First-principles data

Task: estimate the DFT-PBEsol result for InTeO₃H (P1̄, #2).
Answer: median optical transition energy E_med 6.073 eV

Q: What does HSE06 with spin–orbit coupling give for mobile holes (h⁺) in ordered AlSb₀.₅P₀.₅ (I4̄2d, #122)?
A: The Seebeck coefficient S at T = 900 K and doping concentration 1e+18 cm⁻³ is 692 uV/K, the Seebeck coefficient S at T = 900 K and doping concentration 1e+19 cm⁻³ is 494 uV/K, the Seebeck coefficient S at T = 900 K and doping concentration 1e+20 cm⁻³ is 303 uV/K and the Seebeck coefficient S at T = 900 K and doping concentration 1e+21 cm⁻³ is 138 uV/K.